Simulation summary

Task: estimate the PBEsol + SOC result for HfTe3 (hafnium tritelluride) (space group No. 11).
Answer: superconducting gap 0.017 meV, London penetration depth 60 nm, coherence length 6200 nm, Sommerfeld coefficient with phonon enhancement 4.3 mJ/(K² mol of formula units), states of both spins at Fermi level 0.33 per eV per atom and plasma energy 3.8 eV

Q: What does DFT (r2SCAN) give for Ti4C3O (space group No. 166)?
A: The superconducting gap is 1.0 meV, the gap spread is 55 %, the London penetration depth is 66 nm, the coherence length is 50 nm, the Sommerfeld coefficient with phonon enhancement is 11 mJ/(K² mol of formula units) and the states of both spins at Fermi level is 0.36 per eV per atom.

Q: What does DFT (r2SCAN) give for LuZnSn2 (space group No. 129)?
A: The superconducting gap is 0.21 meV, the gap spread is 44 %, the London penetration depth is 46 nm, the coherence length is 510 nm, the Sommerfeld coefficient with phonon enhancement is 5.7 mJ/(K² mol of formula units) and the states of both spins at Fermi level is 0.36 per eV per atom.

Task: estimate the DFT-PBEsol result for ScCoB4 (space group No. 55).
Answer: superconducting gap 0.041 meV, London penetration depth 79 nm, coherence length 1100 nm, Sommerfeld coefficient with phonon enhancement 6.2 mJ/(K² mol of formula units), states of both spins at Fermi level 0.32 per eV per atom and plasma energy 2.9 eV

Q: What does DFT (r2SCAN) give for TiW3 (space group No. 123)?
A: The superconducting gap is 0.14 meV, the gap spread is 46 %, the London penetration depth is 33 nm, the coherence length is 620 nm, the Sommerfeld coefficient with phonon enhancement is 12 mJ/(K² mol of formula units) and the states of both spins at Fermi level is 0.85 per eV per atom.

Q: What does DFT (r2SCAN) give for L12 LaPb3 (space group No. 221)?
A: The superconducting gap is 0.60 meV, the gap spread is 16 %, the London penetration depth is 41 nm, the coherence length is 160 nm, the Sommerfeld coefficient with phonon enhancement is 12 mJ/(K² mol of formula units) and the states of both spins at Fermi level is 0.68 per eV per atom.

Task: estimate the PBEsol + SOC result for Hf3C2N (space group No. 71).
Answer: superconducting gap 0.022 meV, London penetration depth 40 nm, coherence length 6300 nm, Sommerfeld coefficient with phonon enhancement 3.6 mJ/(K² mol of formula units), states of both spins at Fermi level 0.19 per eV per atom and plasma energy 5.7 eV

Task: estimate the DFT (r2SCAN) result for Chevrel phase CaMo6S8.
Answer: superconducting gap 4.8 meV, gap spread 30 %, London penetration depth 210 nm, coherence length 2.5 nm, Sommerfeld coefficient with phonon enhancement 70 mJ/(K² mol of formula units) and states of both spins at Fermi level 0.69 per eV per atom